First-principles data

[r2SCAN] Ti₂FeNi₉ [P4/mmm]: average QTAIM atomic volume of Ti = 8.8 Å³, average QTAIM atomic volume of Fe = 10.1 Å³, average QTAIM atomic volume of Ni = 11.9 Å³
[r2SCAN+rVV10] Pd₂N₂F₃ [C2/m]: average QTAIM atomic volume of Pd = 16.6 Å³, average QTAIM atomic volume of N = 14.2 Å³, average QTAIM atomic volume of F = 14.3 Å³
[r2SCAN+rVV10] K₂U₂TiSe₆ [C2/m]: average QTAIM atomic volume of K = 22.1 Å³, average QTAIM atomic volume of U = 21.2 Å³, average QTAIM atomic volume of Ti = 11.6 Å³, average QTAIM atomic volume of Se = 37.2 Å³
[r2SCAN] SrAu₂Zn₃ [P6/mmm]: average QTAIM atomic volume of Sr = 18.7 Å³, average QTAIM atomic volume of Au = 23.6 Å³, average QTAIM atomic volume of Zn = 16.9 Å³
[r2SCAN+rVV10] Li2Mg[B6O7(OH)6]2·2H2O [P-1]: average QTAIM atomic volume of Li = 3.3 Å³, average QTAIM atomic volume of Mg = 4.7 Å³, average QTAIM atomic volume of H = 1.8 Å³, average QTAIM atomic volume of B = 1.4 Å³, average QTAIM atomic volume of O = 15.7 Å³
[r2SCAN] Ba₃(UO₂)₂(As₂O₇)(AsO₄)₂ [C2/c]: average QTAIM atomic volume of Ba = 25.5 Å³, average QTAIM atomic volume of U = 14.8 Å³, average QTAIM atomic volume of As = 7.7 Å³, average QTAIM atomic volume of O = 15.9 Å³
[r2SCAN] PdAgZn₄ [Cmmm]: average QTAIM atomic volume of Pd = 17.9 Å³, average QTAIM atomic volume of Ag = 16.9 Å³, average QTAIM atomic volume of Zn = 12.9 Å³
[r2SCAN] Na₂SrIrO₄ [I4̄m2]: average QTAIM atomic volume of Na = 8.4 Å³, average QTAIM atomic volume of Sr = 16.3 Å³, average QTAIM atomic volume of Ir = 19.8 Å³, average QTAIM atomic volume of O = 15.0 Å³